First-principles data

CdBe4Te5 (I-4m2, no. 119) (T/K = 300) was studied in r2SCAN+rVV10, where its κ-weighted median phonon group velocity for transport along the most conductive direction equals 1.4 km s⁻¹ and its κ-weighted median phonon lifetime for transport along the most conductive direction equals 28 ps.